When Ba₂Zn₄GaSn₃ (space group P4̄m2) is calculated with DFT-r2SCAN, the Ga NQCC (absolute value) is 35.4 MHz and the max. NQR freq. (Ga) is 17.7 MHz.

We ran DFT-r2SCAN on ScTiCu4Zn2 (space group P4/mmm) (remark: metallic, and in good metals electrons carry most of the heat) and found that its Pugh's ratio B/G is 2.58, its speed of longitudinal sound waves is 5.15 km/s, its speed of sound (transverse waves) is 2.61 km/s, its mean sound velocity v_m is 2.92 km/s, its Debye temperature T_D is 363 K and its κ_min is 1.0 W m-1 K-1.

We ran RPBE on SrFe₂As₂ (space group I4/mmm) and found that its formation enthalpy is -0.50 eV per atom.

We ran AM05 on MgZnGa (space group F4̄3m) and found that its density of states N(E) averaged over approximately E_F ± 0.2 eV is 0.325 states/eV per atom and its average v_F is 10.38 10⁵ m/s.